Q: What does GGA-PBEsol give for B2 TiRu (space group Pm-3m)?
A: The conventional cell volume is 28.26 Å³ and the number of formula units Z is 1.

Q: What does r²SCAN give for orthorhombic LuS<sub>2</sub> (space group Immm)?
A: The cell volume is 255.8 Å³ and the number of formula units Z is 4.

Task: estimate the r²SCAN result for YCuGa3 (space group I4mm).
Answer: cell volume (Z = 2) 175.7 Å³

Q: What does GGA-PBE give for cubic Eu<sub>3</sub>BaO<sub>4</sub> (space group Pm-3m)?
A: The unit-cell volume (Z = 1) is 141.6 Å³.

Task: estimate the r2SCAN+U result for V3(BO3)2 (space group Pnnm).
Answer: unit-cell volume 218.9 Å³ and number of formula units Z 2

Task: estimate the GGA-PBE result for tetragonal CuBaTeF (space group P4/nmm).
Answer: cell volume 188.8 Å³, number of formula units Z 2 and volume per atom 23.60 Å³

Task: estimate the r²SCAN result for rhombohedral Tl<sub>2</sub>MnTe<sub>2</sub>O<sub>6</sub> (space group R-3m).
Answer: cell volume (hexagonal axes) 593.7 Å³, number of formula units Z 3 and volume per atom 17.99 Å³

Task: estimate the EAM (force field) result for monoclinic NiCo<sub>5</sub> (space group P2/m).
Answer: unit cell volume (Z = 1) 69.32 Å³

Q: What does rSCAN give for tetragonal Mo<sub>2</sub>VNb (space group P4/mmm)?
A: The cell volume V (4 atoms) is 62.03 Å³ and the volume per atom is 15.51 Å³.

Task: estimate the GGA-PBEsol result for cubic Au<sub>2</sub>S (digold sulfide) (space group Pn-3m) (remark: doubtful).
Answer: volume of the conventional unit cell 143.5 Å³, number of atoms in the cell 6 and volume per atom 23.92 Å³

Q: What does r²SCAN give for hexagonal SnTiZr (space group P6<sub>3</sub>/mmc)?
A: The unit-cell volume (6 atoms) is 120.1 Å³.

Q: What does BEEF-vdW give for trigonal AlIn<sub>5</sub>N<sub>3</sub>As<sub>3</sub> (space group P31m)?
A: The conventional cell volume (12 atoms) is 257.4 Å³.

Q: What does r²SCAN give for Zr3NiPd2 (space group Cmcm)?
A: The volume of the unit cell is 437.5 Å³, the number of formula units Z is 4 and the volume per atom is 18.23 Å³.

Q: What does GGA-PBEsol give for orthorhombic Fe<sub>2</sub>LaSi<sub>2</sub>N (space group Cmmm) (remark: not the ground state)?
A: The unit cell volume (Z = 2) is 162.1 Å³.

Q: What does PET-OMat-S (machine-learned potential) give for tetragonal Pd<sub>6</sub>MnMg (space group I4mm)?
A: The unit-cell volume is 246.0 Å³ and the number of formula units Z is 2.

Task: estimate the PBEsol+D3(BJ) result for PbZn5S4Te2 (space group R3).
Answer: conventional cell volume (hexagonal axes) 835.6 Å³, number of formula units Z 3 and volume per atom 23.21 Å³